Computed values

Compound & Symmetry & experiment & Theory & Bulk modulus B$_0$ [GPa] \\
\hline
Sr$_3$AsCl$_3$ & Pm$\bar{3}$m & - & r2SCAN & 35 \\
B1 BaSe & - & bulk modulus = 43 GPa (high-pressure x-ray diffraction) & LDA & 44 \\